Within r²SCAN, the (101) surface of SrAu2Al (Pnma) (ending in Au over Sr and Au) is found to have an outward relaxation of surface Au atoms relative to the slab center of -0.17 Å.
Within r2SCAN+rVV10, a (010)-oriented surface of molybdenum(VI) oxide (Pc) (terminated by O over half a layer of O and O) is found to have an outward relaxation of surface O atoms relative to the slab center of -0.31 Å.